| Crystal | Symmetry | Functional | Result |
|---|---|---|---|
| langbeinite-type Mg2Mo3O12Tl2 | - | DFT-r2SCAN | number of 6s electrons per thallium atom in filled states 1.9; mean energy of the filled thallium 6s states measured from the valence band edge -2.63 eV; number of 6p electrons per thallium atom in filled states 0.4; mean energy of the filled thallium 6p states measured from the valence band edge -2.17 eV; number of 4d electrons per molybdenum atom in filled states 3.4; mean energy of the filled molybdenum 4d states measured from the valence band edge -3.48 eV |
| B7Cr3IO13 boracite | - | r2SCAN+U | number of 3d electrons per chromium atom in filled states 4.4; mean energy of the filled chromium 3d states measured from the valence band edge -2.01 eV; number of 2p electrons per boron atom in filled states 1.1; mean energy of the filled boron 2p states measured from the valence band edge -8.50 eV; number of 2p electrons per oxygen atom in filled states 4.9; mean energy of the filled oxygen 2p states measured from the valence band edge -6.36 eV |
| Al3PtY2 | P63/mmc, hexagonal | DFT-r2SCAN | number of 4d electrons per yttrium atom in filled states 2.1; occupied Y 4d band centre relative to EF -2.26 eV; number of 5d electrons per platinum atom in filled states 9.0; occupied Pt 5d band centre relative to EF -3.94 eV; number of 3p electrons per aluminum atom in filled states 2.3; occupied Al 3p band centre relative to EF -3.23 eV |
| C6H5N3O4 | P-1, triclinic | r2SCAN+rVV10 | number of 2p electrons per carbon atom in filled states 2.8; mean energy of the filled carbon 2p states measured from the valence band edge -4.61 eV; number of 1s electrons per hydrogen atom in filled states 0.6; mean energy of the filled hydrogen 1s states measured from the valence band edge -6.10 eV; number of 2p electrons per oxygen atom in filled states 4.4; mean energy of the filled oxygen 2p states measured from the valence band edge -3.38 eV |
| CeRbS3Zn | Cmcm, orthorhombic | r2SCAN+rVV10 | number of 4p electrons per rubidium atom in filled states 6.0; mean energy of the filled rubidium 4p states measured from the valence band edge -11.75 eV; number of 5d electrons per cerium atom in filled states 1.8; number of 4f electrons per cerium atom in filled states 1.3; mean energy of the filled cerium 4f states measured from the valence band edge -0.35 eV; number of 3d electrons per zinc atom in filled states 10 |
| AgTe5 | Cmcm, orthorhombic | r2SCAN+rVV10 | number of 4d electrons per silver atom in filled states 9.8; occupied Ag 4d band centre relative to EF -4.58 eV; number of 5s electrons per tellurium atom in filled states 1.9; occupied Te 5s band centre relative to EF -11.47 eV; number of 5p electrons per tellurium atom in filled states 4.1; occupied Te 5p band centre relative to EF -3.20 eV |
| AgCoPd2 | R-3m, rhombohedral | DFT-r2SCAN | number of 3d electrons per cobalt atom in filled states 7.6; occupied Co 3d band centre relative to EF -2.86 eV; number of 4d electrons per palladium atom in filled states 9.4; occupied Pd 4d band centre relative to EF -2.86 eV; number of 4d electrons per silver atom in filled states 9.9; occupied Ag 4d band centre relative to EF -4.76 eV |
| Ag2BaF6Pd | C2/m, monoclinic | DFT-r2SCAN | number of 2p electrons per fluorine atom in filled states 5.7; mean energy of the filled fluorine 2p states measured from the valence band edge -4.08 eV |
| skutterudite Co2Ge3S3 | R-3 | DFT-r2SCAN | number of 3d electrons per cobalt atom in filled states 7.9; mean energy of the filled cobalt 3d states measured from the valence band edge -2.06 eV; number of 4s electrons per germanium atom in filled states 1.6; mean energy of the filled germanium 4s states measured from the valence band edge -8.36 eV; number of 4p electrons per germanium atom in filled states 2.4; number of 3p electrons per sulfur atom in filled states 4.4 |
| O4SnZn2 | Cmmm, orthorhombic | DFT-r2SCAN | number of 2p electrons per oxygen atom in filled states 5.2; mean energy of the filled oxygen 2p states measured from the valence band edge -2.94 eV |
| LaNa3Te6U2 | C2/m, monoclinic | r2SCAN+rVV10 | number of 5d electrons per lanthanum atom in filled states 1.9; number of 4f electrons per lanthanum atom in filled states 0.2; mean energy of the filled lanthanum 4f states measured from the valence band edge -2.02 eV; number of 6d electrons per uranium atom in filled states 2.0; number of 5f electrons per uranium atom in filled states 3.2; mean energy of the filled uranium 5f states measured from the valence band edge -0.25 eV |
| AgBr6KSn | P-31c, trigonal | r2SCAN+rVV10 | number of 5p electrons per tin atom in filled states 1.9; number of 4p electrons per bromine atom in filled states 5.4; mean energy of the filled bromine 4p states measured from the valence band edge -2.14 eV |
| GaH2O6P2Rb | P63mc, hexagonal | DFT-r2SCAN | number of 4p electrons per rubidium atom in filled states 6.0; mean energy of the filled rubidium 4p states measured from the valence band edge -8.55 eV; number of 4s electrons per gallium atom in filled states 0.5; mean energy of the filled gallium 4s states measured from the valence band edge -7.74 eV; number of 4p electrons per gallium atom in filled states 0.8; mean energy of the filled gallium 4p states measured from the valence band edge -5.48 eV |
| HO5SY | P21/c, monoclinic | DFT-r2SCAN | number of 2p electrons per oxygen atom in filled states 4.9; mean energy of the filled oxygen 2p states measured from the valence band edge -2.73 eV |
| AlNi4Zr | F-43m, cubic | DFT-r2SCAN | number of 4d electrons per zirconium atom in filled states 3.2; occupied Zr 4d band centre relative to EF -3.10 eV; number of 3d electrons per nickel atom in filled states 8.8; occupied Ni 3d band centre relative to EF -2.28 eV; number of 3p electrons per aluminum atom in filled states 2.5; occupied Al 3p band centre relative to EF -3.88 eV |
| MgIr4B4 | P42/n | DFT-r2SCAN | number of 5d electrons per iridium atom in filled states 7.9; occupied Ir 5d band centre relative to EF -4.02 eV; number of 2p electrons per boron atom in filled states 2.6; occupied B 2p band centre relative to EF -5.44 eV |